At the r²SCAN level, Mn2CrGa (P4/mmm) shows an average volume per atom of 14 Å³ per atom.
At the r²SCAN level, In5S5Br (Pmn2_1) (calculated at 300 K) shows a grain-interior phonon thermal conductivity parallel to a at 100 nm grain size of 0.94 W/(m K), an intragranular κ_lat along the b axis (grain size 100 nm) of 0.38 W/(m K) and a κ_L along c in a single 100 nm grain of 0.32 W/(m K).
At the r²SCAN+rVV10 level, 119Sn Mössbauer spectroscopy of Cu2MgSnTe4 (Pmn2_1) shows an isomeric shift of Sn referred to CaSnO3 or SnO2 of 2.02 mm/s, a quadrupolar splitting for Sn of -0.08 mm/s, an electric field gradient V_zz at Sn of 0.91 ×10²¹ V/m² and an EFG asymmetry parameter η at the Sn site of 0.38.
At the r²SCAN+U level, CoFe3Rh8O16 (P-4m2) shows a calculated E_g of 1.1 eV.